With r²SCAN, we obtain for CaCu2AgAs2 (P-3m1, #164) an ε1 at 633 nm of 6.4 and an ε″(633 nm) of 8.2. With r²SCAN, we obtain for LaYCo2Ge4 (Amm2) a plasma energy of 2.56 eV, a vF,rms of 3.39 ×10⁵ m/s, a product of electrical resistivity ρ and carrier mean free path λ of 28.8 ×10⁻¹⁶ Ω m², a smallest intraband plasma frequency of 1.70 eV, a Drude plasma energy (maximum over directions) of 3.28 eV and a product of resistivity and electron mean free path along the most favourable axis of 20.0 ×10⁻¹⁶ Ω m².